We ran DFT-r2SCAN on a neutral Mg vacancy in karrooite (MgTi2O5) [Cmcm] (Mg-rich) and found that its change in total magnetic moment is 0.0 Bohr magnetons.
We ran DFT-r2SCAN on the neutral Ca vacancy (VCa) in double perovskite Sr2CaWO6 [P21/c] (Ca-rich) and found that its change in total magnetic moment is 0.0 Bohr magnetons.
We ran r2SCAN+rVV10 on the neutral Sr vacancy (VSr) in Sr4Te3S [P2/c] (site 4g at 0.27 0.38 0.5, Sr-rich) and found that its change in total magnetic moment is 0.0 Bohr magnetons.
When the neutral Zn vacancy (VZn) in melilite-type Sr2ZnGe2OS6 (Zn-rich) is calculated with DFT-r2SCAN, the change in total magnetic moment is 0.0 Bohr magnetons.